Simulation summary

Within PET-OMat-S (machine-learned potential), TiNi3 (space group Fmmm, No. 69) is found to have a unit cell volume of 187.7 Å³ and a number of atoms in the cell of 16.

Within rev-vdW-DF2, MoGe3S4Se4 (space group P3m1, No. 156) is found to have a unit cell volume of 250.2 Å³ and a number of atoms in the cell of 12.

PrNi5 (space group P6/mmm, No. 191) was studied in revPBE+D3, where its unit cell volume equals 81.78 Å³ and its number of formula units Z equals 1.

Within PBEsol, AgBF4 (space group Cmcm, No. 63) is found to have a unit cell volume of 324.0 Å³ and a number of atoms in the cell of 24.

Within PET-OMat-S (machine-learned potential), Tl2TeCl4Br2 (space group I4/mmm, No. 139) is found to have a unit cell volume of 588.6 Å³ and a number of formula units Z of 2.

Within rev-vdW-DF2, Bi4Se3 (space group C2/m, No. 12) is found to have a unit cell volume (Z = 2) of 454.6 Å³.

PbSnP2 (space group R3m, No. 160) was studied in PET-MAD-S 1.6+D3(BJ) (machine-learned potential), where its unit cell volume (hexagonal axes, 12 atoms) equals 372.9 Å³.

Within MACE-MPA-0 (machine-learned potential), Ni2NCl (space group P-4m2, No. 115) is found to have a unit cell volume of 56.79 Å³, a number of atoms in the cell of 4 and a volume per atom of 14.20 Å³.